Cr2WF8 (No. 2); HSE06; computed band gap E_g: 2.27 eV